## ThNi5 (P6/mmm)
r²SCAN, harmonic results
high-to-low edge ratio of the lowest-lying vibrational band gap at the r2SCAN level (1 if no gap opens): 1
zero-point energy (r2SCAN): 32.1 meV per atom
vibrational entropy S_vib at 298 K (r2SCAN): 197.4 J/(mol K)

## Cu3Ta4O12 (Im-3)
r²SCAN, harmonic, at constant volume results
r²SCAN-calculated harmonic lattice heat capacity C_v at 298 K: 376 J/(mol K)

## Ni4Zn3 (I4/mmm)
PBEsol+DMFT results
electronic specific heat coefficient C_el/T: 18.501 mJ/(mol K²)

## Ba2Zn2In (C2/m)
r²SCAN results
energy above the convex hull: 60 meV per atom
atomization energy per atom: 2.20 eV per atom
D(E_F): 0.75 per eV per atom
bare linear specific-heat coefficient γ_b: 8.80 mJ/(mol K²)
density ρ: 5.44 g/cm^3

## β-yttrium pyrosilicate (Y2Si2O7)
r²SCAN, quasi-harmonic to first order, at constant pressure, with the electrons' part, if any results
heat capacity at constant pressure at 300 K (r2SCAN): 188 J/(mol K)

## Ga4SnS7 (Pc)
r²SCAN results
vibrational entropy S_vib at T = 50 K: 46 J/(mol K)
vibrational entropy S_vib at T = 100 K: 125 J/(mol K)
vibrational entropy S_vib at T = 200 K: 262 J/(mol K)
vibrational entropy S_vib at T = 298 K: 362 J/(mol K)
vibrational entropy S_vib at T = 600 K: 560 J/(mol K)
vibrational entropy S_vib at T = 1000 K: 710 J/(mol K)

## Ca2PI (R-3m)
r²SCAN+rVV10 results
C_v(50 K): 33.2 J/(mol K)
C_v(100 K): 64.8 J/(mol K)
C_v(200 K): 87.6 J/(mol K)
C_v(298 K): 94.0 J/(mol K)
C_v(600 K): 98.4 J/(mol K)
C_v(1000 K): 99.2 J/(mol K)

## Zr3B4Se (P-6m2)
a learned potential, harmonic, at constant volume, without any electrons' part, on a structure that the potential relaxed and DFT didn't results
harmonic vibrational heat capacity at T = 298 K using a machine-learning force field (MLFF): 145.6 J/(mol K)

## Sr2PdAl3 (P63/mmc)
r²SCAN results
energy above the convex hull: 61 meV per atom
atomization energy per atom: 3.55 eV per atom
D(E_F): 0.41 per eV per atom
bare linear specific-heat coefficient γ_b: 5.82 mJ/(mol K²)
density ρ: 4.45 g/cm^3

## IrPd2Pt6 (C2/m)
r²SCAN results
energy above the convex hull: 56 meV per atom
atomization energy per atom: 5.46 eV per atom
D(E_F): 1.70 per eV per atom
bare linear specific-heat coefficient γ_b: 36.00 mJ/(mol K²)
density ρ: 19.29 g/cm^3
energy of formation including the spin-orbit interaction: 0.022 eV per atom

## Ti2TaIn (P4/mmm)
r²SCAN results
energy above the convex hull: 0.0 meV per atom
atomization energy per atom: 5.11 eV per atom
D(E_F): 0.65 per eV per atom
bare linear specific-heat coefficient γ_b: 6.16 mJ/(mol K²)
density ρ: 8.84 g/cm^3
energy of formation including the spin-orbit interaction: -0.186 eV per atom

## PdNi3 (I4/mmm)
PBEsol+DMFT results
electronic specific heat coefficient C_el/T: 99.92 mJ/(mol K²)

## melt-quenched amorphous Si-B-O-N (cation ratio Si:B = 76:24, N/(N+O) = 0.12)
r²SCAN+rVV10 results
remark: a learned potential made the glass; the cells have voids
vibrational entropy at 300 K: 1.58 k_B per atom
energy of zero-point motion: 111 meV per atom

## LaBi2O4I (P4/mmm)
r²SCAN results
C_v(50 K): 57.6 J/(mol K)
C_v(100 K): 102.4 J/(mol K)
C_v(200 K): 154.4 J/(mol K)
C_v(298 K): 175.2 J/(mol K)
C_v(600 K): 192.8 J/(mol K)
C_v(1000 K): 196.8 J/(mol K)

## SnTeSe4 (P2/m)
r²SCAN+rVV10 results
energy above the convex hull: 19 meV per atom
atomization energy per atom: 3.01 eV per atom
D(E_F): 0.04 per eV per atom
bare linear specific-heat coefficient γ_b: 0.60 mJ/(mol K²)
density ρ: 5.71 g/cm^3
energy of formation including the spin-orbit interaction: -0.201 eV per atom

## ZrVP (P-62m), on the lattice of ZrMoP
PBEsol+DMFT results
electronic specific heat coefficient C_el/T: 14.763 mJ/(mol K²)

## BaTi2Se5 (P21/m)
PET-MAD, harmonic, on a structure that the potential relaxed and DFT didn't results
ω_upper/ω_lower of the lowest phonon gap (MLIP, 1 if none): 1
E_ZP (ML potential): 25.8 meV per atom
harmonic lattice entropy at 298 K from ML force field phonons: 321.6 J/(mol K)

## DyPt2Si2 (P4/nmm)
r²SCAN results
remark: 4f levels left out
energy above the convex hull: 0.0 meV per atom
D(E_F): 0.44 per eV per atom
bare linear specific-heat coefficient γ_b: 5.20 mJ/(mol K²)
density ρ: 11.84 g/cm^3
energy of formation including the spin-orbit interaction: -1.144 eV per atom

## Na2MgMnF6 (P21/m)
a learned potential, harmonic, at constant volume, on a structure that the potential relaxed and DFT didn't results
harmonic vibrational heat capacity at T = 298 K using a machine-learning force field (MLFF): 216 J/(mol K)

## MgNiPdF6 (P42nm)
r²SCAN+U results
vibrational entropy S_vib at T = 50 K: 11.7 J/(mol K)
vibrational entropy S_vib at T = 100 K: 49.5 J/(mol K)
vibrational entropy S_vib at T = 200 K: 134.1 J/(mol K)
vibrational entropy S_vib at T = 298 K: 203.4 J/(mol K)
vibrational entropy S_vib at T = 600 K: 346.5 J/(mol K)
vibrational entropy S_vib at T = 1000 K: 458.1 J/(mol K)

## Ba2Ag3ZnSn4 (P-4m2)
r²SCAN results
energy above the convex hull: 16 meV per atom
atomization energy per atom: 3.14 eV per atom
D(E_F): 0.40 per eV per atom
bare linear specific-heat coefficient γ_b: 9.5 mJ/(mol K²)
density ρ: 7.13 g/cm^3
energy of formation including the spin-orbit interaction: -0.426 eV per atom

## tetragonal yttrium disilicide (YSi2)
r²SCAN, harmonic results
high-to-low edge ratio of the lowest-lying vibrational band gap at the r2SCAN level (1 if no gap opens): 1
zero-point energy (r2SCAN): 39.8 meV per atom
vibrational entropy S_vib at 298 K (r2SCAN): 87.6 J/(mol K)

## melt-quenched amorphous Si-B-O-N (cation ratio Si:B = 53:47, N/(N+O) = 0.46)
r²SCAN+rVV10 results
remark: a learned potential made the glass
vibrational entropy at 300 K: 1.35 k_B per atom
energy of zero-point motion: 121 meV per atom

## Ba3NdRu2O9 (P63/m)
r²SCAN results
vibrational entropy S_vib at T = 50 K: 44 J/(mol K)
vibrational entropy S_vib at T = 100 K: 128 J/(mol K)
vibrational entropy S_vib at T = 200 K: 276 J/(mol K)
vibrational entropy S_vib at T = 298 K: 390 J/(mol K)
vibrational entropy S_vib at T = 600 K: 626 J/(mol K)
vibrational entropy S_vib at T = 1000 K: 810 J/(mol K)

## VS3 (P21/m)
harmonic phonons (r²SCAN+rVV10, with PBEsol+U's Born charges) results
high-to-low edge ratio of the lowest-lying vibrational band gap at the r2SCAN level (1 if no gap opens): 1.45
zero-point energy (r2SCAN): 49.4 meV per atom
vibrational entropy S_vib at 298 K (r2SCAN): 96.4 J/(mol K)
r²SCAN-calculated harmonic lattice heat capacity C_v at 298 K: 85.6 J/(mol K)

## Cu6NbO8 (I422)
r²SCAN results
energy above the convex hull: 122 meV per atom
atomization energy per atom: 4.62 eV per atom
D(E_F): 0.32 per eV per atom
bare linear specific-heat coefficient γ_b: 11.4 mJ/(mol K²)
density ρ: 5.25 g/cm^3

## HfV2N (P4/nmm), in the HfTa2N lattice
PBEsol+DMFT results
electronic specific heat coefficient C_el/T: 31.632 mJ/(mol K²)

## CuAl2Se3S (P1)
r²SCAN results
energy above the convex hull: 70 meV per atom
atomization energy per atom: 3.87 eV per atom
D(E_F): 0.30 per eV per atom
bare linear specific-heat coefficient γ_b: 4.90 mJ/(mol K²)
density ρ: 3.99 g/cm^3

## Co2Al2Ge (P-3m1)
PBEsol+DMFT results
electronic specific heat coefficient C_el/T: 9.035 mJ/(mol K²)

## LiAgBr3 (Cc)
r²SCAN+rVV10 results
energy above the convex hull: 34 meV per atom
atomization energy per atom: 2.69 eV per atom
D(E_F): 0.37 per eV per atom
bare linear specific-heat coefficient γ_b: 4.40 mJ/(mol K²)
density ρ: 4.78 g/cm^3

## trinickel boride (Ni3B) (I-4)
r²SCAN results
energy above the convex hull: 41 meV per atom
atomization energy per atom: 5.24 eV per atom
D(E_F): 0.67 per eV per atom
bare linear specific-heat coefficient γ_b: 6.28 mJ/(mol K²)
density ρ: 8.58 g/cm^3
measured: Ni3B (Pnma): Sommerfeld coefficient 11.2 mJ/(mol K²) (single crystal), density 8.17 g/cm³ (298 K)

## Cs2Ca3I8 (C2/m)
a learned potential, harmonic, at constant volume, on a structure that the potential relaxed and DFT didn't results
harmonic vibrational heat capacity at T = 298 K using a machine-learning force field (MLFF): 317 J/(mol K)